Computed values

Compound & Symmetry & System & experiment & Method & Remark & Electron band mass [m0] \\
\hline
BeZnS2 & I-42d & - & - & DFT-PBEsol & - & 0.39 \\
NaLi2H3I2ClBr3 & P1 & - & - & DFT-PBEsol & doubtful & 0.37 \\
CsNiIrCl$_6$ & P312 & - & - & hybrid DFT (HSE06) & doubtful & 3.09 \\
C$_2$H$_8$N$_2$ & P2$_1$/c & at p = 3 GPa & - & rVV10 & - & 0.58 \\
SrTiGeO$_5$ & C2/c & - & - & DFT (r2SCAN) & - & 1.40 \\
Ra$_2$TaMoO$_6$ & Fm$\bar{3}$m & - & - & r²SCAN+U & - & 0.66 \\
Mg2Zn4S3Te3 & P3m1 & - & - & DFT (r2SCAN) & - & 0.20 \\
CaAgTeF & P4/nmm & uniaxial [001] strain of -1% & - & DFT (r2SCAN) & - & 0.26 \\
RbCuPaS$_3$ & Cmcm & - & - & r²SCAN+rVV10 & - & 6.00 \\
RbCrSnO$_4$ & Pm & - & - & r²SCAN+U & - & 0.49 \\
silver monoiodide-IV & - & - & AgI (phase not stated): electron mass = 0.53 m_e (weighted average over directions) & r²SCAN+rVV10 & - & 0.24 \\
RbRaUO$_4$ & I4mm & - & - & r²SCAN+U & - & 2.90 \\
Sr$_2$LiAgP$_2$ & Pmm2 & - & - & DFT (r2SCAN) & doubtful: the gap is so narrow that the bands may be inverted & 0.73 \\
ZnIn$_2$Te$_2$Se$_2$ & C2 & - & - & r²SCAN+rVV10 & - & 0.16 \\
ordered Ba$_{1.5}$Sr$_{0.5}$PaN$_3$ & C2/m & - & - & DFT (r2SCAN) & - & 0.49 \\
PbCo2Cl6 & C2/m & - & - & r²SCAN+U+rVV10 & - & 14.00 \\
K$_2$Hg(NO$_3$)$_2$ & C2/m & - & - & DFT (r2SCAN) & - & 2.10 \\
rubidium magnesium hydride & R$\bar{3}$m & - & - & DFT (r2SCAN) & - & 0.42 \\
GaY$_3$N$_4$ & C2/m & - & - & DFT-PBEsol & - & 0.27 \\
Pb$_7$STe$_6$ & R$\bar{3}$m & - & - & DFT-PBEsol & doubtful & 0.12 \\
alpha-lithium iodate & - & - & - & DFT (r2SCAN) & - & 0.74 \\
C$_4$H$_7$InO$_5$ & Cmcm & - & - & r²SCAN+rVV10 & - & 0.82 \\
TlScIn$_2$Cl$_6$ & R$\bar{3}$ & - & - & r²SCAN+rVV10 & - & 1.50 \\
RbLiPr$_{2}$S$_{4}$ & Cmcm, orthorhombic & - & - & r²SCAN+rVV10 & - & 0.59 \\
SmP5O14 & P21/c & - & - & DFT (r2SCAN) & - & 0.56 \\
C$_{26}$H$_{10}$F$_2$N$_4$S$_2$ & P$\bar{1}$ & at p = 2 GPa & - & r²SCAN+D3(BJ) & doubtful: the cell isn't fully relaxed & 0.96 \\
Rb$_2$AuI$_5$ & I4mm & - & - & r²SCAN+rVV10 & - & 0.26 \\
Sc2VAsO8 & I-4 & +2% uniaxial strain along [001] & - & DFT (LDA) & - & 3.06 \\
C$_{22}$H$_{24}$CoN$_4$O$_8$ & P$\bar{1}$ & - & - & r²SCAN+rVV10 & - & 12.00 \\
RbBe2F5 & C2 & - & - & DFT (r2SCAN) & - & 0.59 \\
AgHSe & Aem2 & - & - & mBEEF & - & 0.34 \\
Zn$_3$STe$_2$ & C222 & - & - & DFT-PBEsol & - & 0.07 \\